Calculations on NiNa2O3 (Fddd) with r2SCAN+U shifted to the HSE06 gap yield a long-wavelength refractive index of 2.46, a high-frequency dielectric constant ε∞ of 6.07, a 589 nm refractive index of 2.79, a double refraction at long wavelengths of 0.202, a birefringence value (Δn) at λ = 589 nm of 0.289 and a threshold energy for direct absorption of 1 per micrometer of 2.73 eV.
With r2SCAN+rVV10 shifted to the HSE06 gap, we obtain for C8H4MnO4 (P2/c) a principal index of refraction at λ = 589 nm with vibration direction 10° from c of 1.60, a principal refractive index at 589 nm (35° from a) of 1.97 and an index of refraction for b-polarized light (589 nm) of 2.00.
With r²SCAN, we obtain for InPd12Zr3 (P4/mmm) a density of states within about 0.4 eV of the Fermi energy of 0.154 states/eV per atom.
With r2SCAN+rVV10, we obtain for Sn3Rb2Br8 (C2/m) an energy above hull (E_hull) of 69 meV per atom, a crystal binding energy relative to isolated atoms of 3.00 eV atom⁻¹, a D_calc of 3.89 g/cm^3 and a formation energy with SOC of -1.150 eV atom⁻¹.
With r2SCAN+rVV10, we obtain for SnMnCs2Te4 (Fddd) a phonon cut-off frequency ν_max of 213 cm⁻¹, a mean vibrational frequency of 90 cm⁻¹, a Debye temperature from the mean phonon frequency of 172 K, a largest gap in the vibrational density of states (VDOS) of 22 cm⁻¹, a zero-point energy of 16.7 meV per atom and a specific isochoric heat capacity cv at T = 298 K of 0.206 J g⁻¹ K⁻¹.
Calculations on Zn5S2SeTe2 (Cm) (ε_biax = +1% in the (001) plane) with Stillinger-Weber (force field) yield a volume of 24.1 Å3/atom.
With r²SCAN, we obtain for the (100) CsCl-type AgY surface a surface energy per unit area of 1.28 J/m2.
Calculations on ZnCuAgSiTe4 (I-4) (absolute temperature 300 K) with r2SCAN+rVV10 yield a phonon frequency below which 50% of the heat is carried of 28 cm⁻¹ and a phonon frequency below which 90% of the heat is carried of 82 cm⁻¹.
With r2SCAN+rVV10, we obtain for HgAg2GeTe2S2 (Fmm2) a S 3p PDOS at EF (states/eV/S atom) of 0.001.
With r2SCAN, against HSE06's band edges, we obtain for N at an interstitial site in inverse spinel zinc orthostannate (Imma) a depth of the donor charge transition level from the CBM of 1.12 eV and a trap depth of the deepest defect level, relative to the nearest band edge of 1.12 eV.
With GGA-PBEsol, we obtain for Zr3La (Cmmm) an incompressibility of 73 GPa.
With r2SCAN+U, we obtain for PdCoCuO4 (Imma) a magnitude of the Co quadrupole coupling constant of 17.3 MHz and a highest pure quadrupole resonance frequency of cobalt of 3.69 MHz.
With DD-RSH-CAM, we obtain for a neutral vacancy on the F sublattice in SnSrF6 (R-3) (periodic cell with 32 atoms) (remark: doubtful: differences from other cells or methods may come from unequal k-meshes, smearings or other settings) a largest local spin magnetic moment μ_spin of 0.175 μ_B.
With r2SCAN+U, we obtain for Ta2Mn4O9 (P-3c1) (absolute temperature 600 K) a κ_lat (a axis) of 2.2 W/m-K, a κL,b of 2.2 W/m-K and a phonon thermal conductivity parallel to c of 2.4 W/m-K.
Calculations on CH3F2NOS (P-1) (at 0.5 GPa) with r2SCAN+D3(BJ) yield a volume of 10.6 Å3/atom.
Measurements on CaWO4 (I41/a) find a bulk modulus of 76.5 GPa (scheelite, single crystal, 298 K, adiabatic). Calculations on calcium tungstate (I41/a) with r²SCAN yield an incompressibility of 85 GPa.
Calculations on Nb3HfO6 (R-3) with r²SCAN yield an E_f of -2.89 eV atom⁻¹.
Calculations on Sn5S2Br6 (C2/m) with r2SCAN+rVV10 yield a volume of 29.6 Å3/atom.
With r²SCAN, we obtain for Sr2Pd2Sn (Fdd2) an imaginary part of the interband dielectric function at 3 eV of 7.4 and an imaginary part of the interband dielectric function at 5 eV of 4.8.
With r2SCAN with HSE06 band edges, we obtain for N at the O position in holmium arsenate (I41/amd) a no. of unpaired electrons for defect charge +3 of 0.00, a no. of unpaired electrons for defect charge +2 of 1, a no. of unpaired electrons for defect charge 0 of 1 and a no. of unpaired electrons for defect charge -1 of 0.00.
With r2SCAN+rVV10, we obtain for Cd4TeSe2S (I-42m) a volume of 28.9 Å3/atom.
Calculations on zinc metaarsenite (P42/mbc) with r²SCAN yield an elastic constant C11 of 69.8 GPa, an elastic constant C12 of 57.3 GPa, an elastic constant C13 of 32.6 GPa, an elastic constant C33 of 155 GPa, an elastic constant C44 of 29.2 GPa and an elastic constant C66 of 39.0 GPa.
Calculations on CoCu2SiO5 (C2/m) (absolute temperature 300 K) with r2SCAN+U yield a phonon thermal conductivity in the a direction inside one 100 nm grain of 2.5 W/m-K, a κL along b in a single 100 nm grain of 2.1 W/m-K and an intragranular κ_lat along the c axis (grain size 100 nm) of 3.6 W/m-K.
Calculations on ZrAc2CaO6 (P21/c) with r²SCAN yield an electron band mass of 1.70 m_0.